Simulation summary

Task: estimate the r2SCAN+rVV10 result for RbAuPuS3 in Cmcm.
Answer: field gradient Vzz (Rb) 2.74 ×10²¹ V/m², field gradient's asymmetry (Rb) 0.79, quadrupole coupling size (Rb) 8.84 MHz and highest NQR line (Rb) 4.86 MHz

Q: What does r2SCAN give for NbIrGa in P-6m2?
A: The field gradient Vzz (Nb) is -8.64 ×10²¹ V/m², the field gradient's asymmetry (Nb) is 0.00, the quadrupole coupling size (Nb) is 66.9 MHz, the highest NQR line (Nb) is 11.1 MHz, the field gradient Vzz (Ga) is 13.9 ×10²¹ V/m² and the field gradient's asymmetry (Ga) is 0.00.

Task: estimate the r2SCAN+rVV10 result for SiH4Te in Amm2.
Answer: field gradient Vzz (Si) 5.11 ×10²¹ V/m², field gradient's asymmetry (Si) 0.99, field gradient Vzz (Te) -61.1 ×10²¹ V/m² and field gradient's asymmetry (Te) 0.49

Task: estimate the r2SCAN result for ScFe3Ge2 in P6/mmm.
Answer: field gradient Vzz (Sc) 0.27 ×10²¹ V/m², field gradient's asymmetry (Sc) 0.00, quadrupole coupling size (Sc) 1.45 MHz, highest NQR line (Sc) 0.312 MHz, field gradient Vzz (Fe) -2.43 ×10²¹ V/m² and field gradient's asymmetry (Fe) 0.99

Task: estimate the r2SCAN result for Ti2CrNiIr2Al2 in P-4m2.
Answer: field gradient Vzz (Al) -0.58 ×10²¹ V/m², field gradient's asymmetry (Al) 0.79, quadrupole coupling size (Al) 2.06 MHz and highest NQR line (Al) 0.564 MHz

Task: estimate the r2SCAN+U result for Zn2FeSbO6 in P2_1/m.
Answer: field gradient Vzz (Fe) 3.38 ×10²¹ V/m², field gradient's asymmetry (Fe) 0.82, field gradient Vzz (Sb) 17.4 ×10²¹ V/m², field gradient's asymmetry (Sb) 0.11, quadrupole coupling size (Sb) 229 MHz and highest NQR line (Sb) 68.5 MHz

Task: estimate the r2SCAN result for BaPdIn2Ge in I4mm.
Answer: field gradient Vzz (Ba) 6.98 ×10²¹ V/m², field gradient's asymmetry (Ba) 0.00, quadrupole coupling size (Ba) 39.8 MHz, highest NQR line (Ba) 19.9 MHz, field gradient Vzz (Pd) -3.66 ×10²¹ V/m² and field gradient's asymmetry (Pd) 0.00

Task: estimate the r2SCAN result for ordered LaGe0.25Si0.75 in Pmm2.
Answer: field gradient Vzz (Ge) -8.96 ×10²¹ V/m², field gradient's asymmetry (Ge) 0.58, quadrupole coupling size (Ge) 42.5 MHz and highest NQR line (Ge) 6.88 MHz

Task: estimate the r2SCAN result for AgTiF6 in P-1.
Answer: field gradient Vzz (Ag) -24.1 ×10²¹ V/m², field gradient's asymmetry (Ag) 0.03, field gradient Vzz (Ti) -5.93 ×10²¹ V/m², field gradient's asymmetry (Ti) 0.07, quadrupole coupling size (Ti) 35.4 MHz and highest NQR line (Ti) 7.58 MHz

Task: estimate the r2SCAN+U result for Li4CrPaO6 in C2.
Answer: field gradient Vzz (Cr) -0.89 ×10²¹ V/m², field gradient's asymmetry (Cr) 0.13, quadrupole coupling size (Cr) 3.24 MHz and highest NQR line (Cr) 1.62 MHz

Q: What does r2SCAN+rVV10 give for CsLaTe4 in P4/nbm?
A: The field gradient Vzz (Cs) is -5.25 ×10²¹ V/m², the field gradient's asymmetry (Cs) is 0.00, the quadrupole coupling size (Cs) is 0.436 MHz, the highest NQR line (Cs) is 0.093 MHz, the field gradient Vzz (La) is 2.01 ×10²¹ V/m² and the field gradient's asymmetry (La) is 0.00.

Task: estimate the r2SCAN+U result for YCr4Cm3O12 in Pm.
Answer: field gradient Vzz (Y) -6.93 ×10²¹ V/m² and field gradient's asymmetry (Y) 0.15